Computed values

Ca2MgNP [P4/mmm] by N12-SX => cell volume V 91.56 Å³, number of atoms in the cell 5
NaSrSnNbO6 [F-43m] by HSE06 => cell volume V 510.6 Å³, number of atoms in the cell 40
TiTaNb2 [P4/mmm] by r²SCAN => unit-cell volume (4 atoms) 71.76 Å³
MgZn2Cl6 [C2/m] by r2SCAN+D3(BJ) => unit cell volume 384.8 Å³, number of atoms in the cell 18
Ge2N2O [Cc] by PBE => unit cell volume 199.1 Å³, number of formula units Z 4, volume per atom 9.955 Å³
Mn9Pd10Ge8 [R3m] by r²SCAN => cell volume V (hexagonal axes) 1227 Å³, number of formula units Z 3, volume per atom 15.15 Å³
CsNaZn2P2 [P4mm] by HSE06 => cell volume V 148.5 Å³, number of formula units Z 1
NbPt3 [Pm-3m] by SOGGA => unit cell volume 60.96 Å³, number of atoms in the cell 4, volume per atom 15.24 Å³